r²SCAN+U predicts that CoMnAsO6 (space group C2/c) has a number of 3d electrons per cobalt atom in filled states of 6.8, a centre of gravity of the occupied Co 3d states with respect to the top of the valence band of -4.85 eV, a number of 3d electrons per manganese atom in filled states of 4.8, a centre of gravity of the occupied Mn 3d states with respect to the top of the valence band of -3.91 eV, a number of 4s electrons per arsenic atom in filled states of 0.6 and a centre of gravity of the occupied As 4s states with respect to the top of the valence band of -9.52 eV. r²SCAN+rVV10 shifted to the HSE06 gap gives rhombohedral CdGaSbSe (space group No. 160) a calculated blueshift of the absorption onset from the bandgap of 0.11 eV, a direct-transition absorption onset at α = 10 × 10⁴ cm⁻¹ of 2.25 eV, an α at 589 nm (direct transitions only) of 9.6 per μm and an ideal solar cell efficiency for a 0.5 μm thick absorber with direct absorption only of 26.6 %. r²SCAN+rVV10 predicts that La2PTe (space group R-3m) has a plasma frequency of 3.46 eV, a Fermi velocity v_F (rms) of 5.55 ×10⁵ m/s, a resistivity–mean free path product (ρλ) of 23.6 ×10⁻¹⁶ Ω m², a lowest Drude plasma frequency of 2.76 eV, a max. plasma freq. of 3.76 eV and an electrical resistivity times electron mean free path (ρ·λ) for transport along the best axis of 20.2 ×10⁻¹⁶ Ω m². AM05 gives tetragonal CsRbRuCl4Br2 (space group No. 119) a formation energy per atom of -1.33 eV atom⁻¹. DFT-r2SCAN gives a pair made of a Ti-for-Al substitution and the H interstitial (Ti_Al–H_i) in sapphire (Al2O3) a (+/2+) double donor level above the valence band of 3.08 eV, a (0/+) donor level above the valence band of 2.98 eV, an acceptor ionization energy (-/0) of 4.99 eV and a (2-/-) double acceptor level above the valence band of 6.44 eV. r²SCAN with HSE06 band edges gives interstitial S in SrAl2S4 (space group Fddd) a (+/2+) double donor level above the valence band of 0.56 eV, a (+/2+) double donor level below the conduction band of 4.25 eV, a (0/+) donor level above the valence band of 0.73 eV, a donor ionization energy (0/+) of 4.08 eV, a (2-/0) transition level above the valence band of 2.60 eV and a (2-/0) transition level below the conduction band of 2.22 eV. DFT-r2SCAN gives the (0001) surface of Li6Tc3N6HF2 (space group P63/mmc) a surface formation energy of 1.19 J m⁻². DFT-r2SCAN predicts that hexagonal LuOs3B2 (space group No. 191) has an ε_2 at 0.5 eV excluding the intraband (Drude) term of 84, an ε_2 at 0.75 eV excluding the intraband (Drude) term of 43, an ε_2 at 1 eV excluding the intraband (Drude) term of 42, an ε_2 at 1.25 eV excluding the intraband (Drude) term of 36, an ε_2 at 1.5 eV excluding the intraband (Drude) term of 32 and an ε_2 at 2 eV excluding the intraband (Drude) term of 9.7. PET-OMAD-S (machine-learned potential) predicts that Hg3Zn5S5Se3 (space group P3m1) (+1.2% biaxial strain in the (0001) plane) has a frequency of the lowest Γ-point optical mode (negative values denote imaginary frequencies) of 16.78 cm-1. SevenNet-l3i5 (machine-learned potential) predicts that tetragonal IrRh2Pt (space group No. 119) has a V/N of 14.7 Å³ per atom. r²SCAN+U gives monoclinic Fe5O6 (space group No. 4) a formation energy per atom of -1.53 eV atom⁻¹. r²SCAN shifted to the HSE06 gap gives rhombohedral Cs2ZrTe3O12 (space group No. 166) a direct-transition absorption onset at α = 1 × 10⁴ cm⁻¹ of 4.22 eV, a calculated blueshift of the absorption onset from the bandgap of 0.72 eV, a direct-transition absorption onset at α = 10 × 10⁴ cm⁻¹ of 4.64 eV, an α at 589 nm (direct transitions only) of 0.00 per μm and an ideal solar cell efficiency for a 0.5 μm thick absorber with direct absorption only of 0.0 %.